Calculated properties

Crystal, Space group, System, Method, Remark, Result
monoclinic SrMn(CO3)2, #14, -, r2SCAN+U, -, largest atomic moment 4.23 μB; magnetisation 0.00 T; lead of parallel spins over the best other order -4 meV per magnetic atom
orthorhombic BaVSe2S, #38, -, HSE, -, calculated band gap 0.0 eV
orthorhombic Ba3AlHO4, #62, T/K = 300, r²SCAN, -, cubic forces at classical thermal displacements percent of harmonic 17; four phonon percent of heat carrying phonons scattering 8; tunnelling percent of conductivity 17
hexagonal TiCuGa, #194, -, r²SCAN, -, volume 14 Å³ per atom
BaIn2O4, P21/m, -, r²SCAN, -, hole mass (harmonic mean over directions) 1.477 m_e
Ni0.083Ca0.917Nb2O6, Pbcn, random alloy, r2SCAN+U, -, mean nearest neighbour distances (Ni–O) 2.16 Å; mean nearest neighbour distances (Ca–O) 2.36 Å
orthorhombic ordered LaGe0.5Si1.5, #69, -, r²SCAN, -, formation energy -0.7 eV per atom
Ca4PtN, C2/c, -, r²SCAN, -, "electrons per atom (filled shells, Pt 5d) 9.6; band centre from the Fermi level (filled shells, Pt 5d) -2.95 eV; electrons per atom (filled shells, N 2p) 4.9; band centre from the Fermi level (filled shells, N 2p) -2.35 eV"
monoclinic Ca2ScTaO6, #14, -, r²SCAN, -, quadrupole coupling size (Sc) 3.37 MHz; highest NQR line (Sc) 0.661 MHz; field gradient Vzz (Ta) 4.44 ×10²¹ V/m²; field gradient's asymmetry (Ta) 0.98; quadrupole coupling size (Ta) 340 MHz; highest NQR line (Ta) 65.4 MHz
BiInO2S, P4mm, -, LDA, -, bulk modulus 98 GPa
Mn2FeSi, F-43m, -, HSE03, not the ground state; doubtful, volume 14 Å³ per atom
orthorhombic BaCa2Hg4, #71, -, HSE, -, volume 31 Å³ per atom
YCuSe2, P3m1, -, r²SCAN, signs depend on the cell's orientation, electrons' part of the Pockels coefficient (r33) 3.01 pm/V; electrons' part of the Pockels coefficient (r22) -0.93 pm/V; electrons' part of the Pockels coefficient (r51) -0.20 pm/V; electrons' part of the Pockels coefficient (r13) -0.19 pm/V
orthorhombic La2Au, #62, -, r²SCAN, -, plasma frequency 2.81 eV; rms Fermi velocity 3.25 ×10⁵ m/s; resistivity times mean free path 20.9 ×10⁻¹⁶ Ω m²; lowest plasma frequency 2.13 eV; highest plasma frequency 3.10 eV; resistivity times mean free path along best axis 16.2 ×10⁻¹⁶ Ω m²
orthorhombic Pd3RhTe2, #72, -, r²SCAN, -, absorption of a small sphere in water (400 to 700 nm) 20 μm²/μm³; absorption of a small sphere in water (700 to 1350 nm) 5.4 μm²/μm³
tetragonal LiBTe2, #122, -, HSE, -, static dielectric constant 8